Computed values

Task: estimate the time-dependent r2SCAN result for GaLi12Mg6 (R-3, No. 148).
Answer: main peak of electron energy loss by TDDFT 9.5 eV

Task: estimate the time-dependent r2SCAN result for Tl6TeO12 (R-3).
Answer: main peak of electron energy loss by TDDFT 20.9 eV